DFT results

Compound, Symmetry, Case, Theory, Result
Ti2MnFe3, R-3m, "double counting: fixed, bands: pbesol, kelvin: 600", PBEsol+DMFT at 600 K with a fixed double counting, "spectral weight on magnetic ions normalised to the total at the poorer edge of the DMFT energy gap, assigned 0 if there is no gap or a broad band sets it 0.00 %"
Mg2ZnS3, P-3m1, -, PBEsol, ΔE_f -1.16 eV/atom
Hf3Au4Si2, P-62m, -, r2SCAN, unscreened Drude plasma energy 2.53 eV; lowest unscreened intraband plasma energy over electric-field directions 2.43 eV; position of the lowest plasmon resonance 13.95 eV; fraction of incident sunlight absorbed by an opaque specimen 49 %; daylight transmission at 10 nm thickness 21 %; energy width ΔE of the hyperbolic window 0.00 eV
BaV2(P2O7)2, P-1, at a temperature of 300 K, r2SCAN+U, median mean free path Λ of thermal energy carriers 14 nm; median group speed of heat-conducting phonon modes 2.7 km s⁻¹; median relaxation time τ of the heat carriers 5.7 ps